Simulation summary

crystal & symmetry & system & method & remark & result & experiment \\
\hline
CaAu2SiTe4 & I222 & - & HSE06 & - & high-frequency relative permittivity 8.14; refractive index 2.85; double refraction 0.515; reflectivity below the band gap 0.231; optical polarizability 41.1 Å³ per formula unit & - \\
BeSe & No. 164 & - & HSE06+D3 & - & effective mass of electrons 0.45 m_0 & - \\
GdThPd2 & No. 38 & - & r2SCAN & - & bulk resistivity times mean free path along the axis where the product is largest 16.1 ×10⁻¹⁶ Ω m²; current spin polarization -13 % & - \\
Gd5Y11O24 & No. 1 & - & r2SCAN shifted to the HSE06 gap & - & refractive index in the long-wavelength limit 1.91; high-frequency relative permittivity 3.64; refractive index at a wavelength of 589 nm 1.94; birefringence in the long-wavelength limit 0.000; birefringence (λ = 589 nm) 0.000; Abbe number Vd 43 & - \\
zincblende GaN & - & - & HSE06 & - & calculated minimum vertical gap between the valence and conduction bands 3.05 eV; calculated band gap including spin-orbit coupling 3.04 eV & band gap 3.3 eV (zincblende, 0 K), band gap 3.27 eV (zincblende, direct) \\
TaB contact on InAlAs2 (110) & - & - & r2SCAN & - & interfacial energy σ 2.29 J/m2 & - \\
ZnInGaTeSe3 & No. 1 & - & r2SCAN+rVV10 & - & E_form -0.7 eV per atom & - \\
PbPu(AsO4)2 & No. 12 & - & r2SCAN & - & average volume of lead atoms by Bader partitioning 22.8 Å^3; average volume of plutonium atoms by Bader partitioning 16.4 Å^3; average volume of arsenic atoms by Bader partitioning 8.1 Å^3; average volume of oxygen atoms by Bader partitioning 16.8 Å^3 & - \\
La5InGa4 & No. 123 & - & r2SCAN & - & B0 55 GPa & - \\
Sc2Ga4AlInO12 & No. 5 & -2% axial strain in the [100] direction & GLLB-SC & doubtful: the differences between the cells may be largely numerical noise or rounding & effective mass of electrons 0.40 m_0 & - \\
PbSnTe2 & No. 123 & -0.75% equibiaxial strain in (001) & PBEsol & - & volume per atom 32 Å^3/atom & - \\
Sr2NiN2 & I4/mmm & double counting: following, bands: r2scan, kelvin: 600 & r2SCAN+DMFT at 600 K, paramagnetic & - & gap in the paramagnetic DMFT spectral function 0.0 eV; largest PM-state long-lived site magnetic moment along one axis calculated with DMFT 0.60 μ_B; largest equal-time local moment ⟨m_z²⟩^(1/2) from dynamical mean-field theory (DMFT) 1.13 μ_B & - \\
Hf2MnFe & No. 123 & - & r2SCAN & - & calculated band gap including spin-orbit coupling 0.00 eV & - \\
AlNi & No. 12 & -3% equibiaxial strain in (001) & MACE-MPA-0 (machine-learned potential) & - & elastic strain energy 20.35 meV per atom; average in-plane stress (σxx + σyy)/2 (tensile > 0) -8.360 GPa & - \\
Zr2Mo2CrC5 & R3m & - & BEEF-vdW & - & calculated band gap Eg 0.0 eV & - \\
BaRh4Sn6 & No. 121 & - & r2SCAN & - & stiffness matrix element C11 196 GPa; stiffness matrix element C12 48.2 GPa; stiffness matrix element C13 63.7 GPa; stiffness matrix element C33 218 GPa; stiffness matrix element C44 59.3 GPa; stiffness matrix element C66 26.2 GPa & - \\
Al3PAs2 & I-4m2 & Ge substituting for Al (next to 2 As and 2 P), 1 in 15 & HSE06 & doubtful: it includes the strain energy of another functional's geometry & substitution energy E_sub 2.4 eV & - \\
a-Hf33.33O66.67 (at.%) & - & Y-on-Hf substitution & HSE06 & this method failed its lab check; a learned potential made the glass & CTL standard deviation across sites, (0/-1), relative to E_VBM 0.20 eV & - \\
CaTi4(PO4)6 & R-3 & holes & r2SCAN with spin–orbit coupling & The holes are so heavy that they may hop rather than move in bands, which the calculation assumes & maximum S²σ/τ at 300 K 5.3 ×10¹⁰ W/(m K² s); maximum S²σ/τ at 600 K 4.5 ×10¹⁰ W/(m K² s); maximum S²σ/τ at 900 K 4.2 ×10¹⁰ W/(m K² s) & - \\
Ca3MoO6 & No. 14 & - & r2SCAN with spin–orbit coupling & - & valence-band spin-splitting energy 0.00 meV; spin-splitting parameter α of the valence band 0.00 eV Å; conduction-electron spin splitting 0.00 meV; spin-splitting strength α in the conduction band 0.00 eV Å & - \\
Mn4AuZnN2 & No. 38 & - & r2SCAN & metallic, and in good metals electrons carry most of the heat & B/G 1.55; longitudinal wave speed cL 5.00 km s⁻¹; transverse speed of sound 2.94 km s⁻¹; average sound velocity 3.26 km s⁻¹; Debye temperature θD 420 K; minimum lattice thermal conductivity 1.1 W/m·K & - \\
TiAlB4 & No. 191 & 1/1 superlattice & PBEsol & - & (ρλ)_ab 11.76 10⁻¹⁶ Ω m²; c-axis resistivity–mean free path product 9.000 10⁻¹⁶ Ω m²; VRH Poisson's ratio 0.208; isotropic aggregate VP 10.62 km s⁻¹; transverse sound velocity vt of the polycrystalline aggregate 6.450 km s⁻¹; Debye temperature from elastic wave velocities 1042 K & - \\
PtSSe & R-3m & sheet, 4 layers & MS1 & - & CBM depth below vacuum 5.0 eV & - \\
Si & - & Si-vacancy-assisted migration of Si-site N, charge state 0, unpaired electrons: 1 & RPA+ on HSE06's orbitals & The program warned of excitonic_instability at the lowest form or on the highest hop, so an electronic state may not be the lowest; The program warned of gap_may_close and lost_moment; this method missed its lab check & activation energy for 3D migration 3.45 eV & - \\
Cmc21 Ge2ON2(010) on R-3m LiRhO2(0001) & - & - & r2SCAN+rVV10 & - & interfacial work of separation 1.73 J/m2; minimum distance across the interface d_min 1.79 Å; interfacial dipole energy 3.36 eV & - \\
K2PaUSe4 & P2/m & - & r2SCAN+rVV10 & - & magnitude of the spin contribution to the protactinium magnetic moment in the presence of SOC 1.20 μ_B; magnitude of the spin contribution to the uranium magnetic moment in the presence of SOC 2.51 μ_B & - \\
LaMgAgGe2 & No. 119 & - & r2SCAN & - & stiffness matrix element C11 137 GPa; stiffness matrix element C12 38.5 GPa; stiffness matrix element C13 52.8 GPa; stiffness matrix element C33 103 GPa; stiffness matrix element C44 26.0 GPa; stiffness matrix element C66 36.8 GPa & - \\
Y2NiS & No. 63 & - & r2SCAN & - & stiffness matrix element C11 138 GPa; stiffness matrix element C12 45.6 GPa; stiffness matrix element C13 83.9 GPa; stiffness matrix element C22 139 GPa; stiffness matrix element C23 58.0 GPa; stiffness matrix element C33 139 GPa & - \\
Ba3CdTa2O9 & No. 164 & (0001) surface, terminated by half a plane of Cd over Ba & r2SCAN & - & onset of empty surface states below the bulk CB edge 2.37 eV; direction-averaged surface stress (tensile positive) -0.2 N/m & - \\
Y3Ag3SnS8 & No. 166 & - & HSE06 & - & calculated minimum vertical gap between the valence and conduction bands 1.46 eV; calculated band gap including spin-orbit coupling 1.05 eV; calculated smallest direct gap including spin–orbit coupling (SOC) 1.44 eV & - \\
K2NaZnH5 & No. 140 & - & r2SCAN & - & K-site Vzz -0.93 ×10²¹ V/m²; quadrupole asymmetry parameter for potassium 0.98; magnitude of CQ(K) 1.35 MHz; highest-frequency K NQR line 0.777 MHz; Na-site Vzz -0.97 ×10²¹ V/m²; quadrupole asymmetry parameter for sodium 0.00 & - \\
spinel MgRh2O4 & - & - & r2SCAN & - & ε_elec from r2SCAN 6.06 & - \\